First-principles data

1. Ti3VRh4 (I4/mmm): DFT-PBEsol volume of the conventional unit cell (Z = 2) 226.6 Å³, volume per atom 14.16 Å³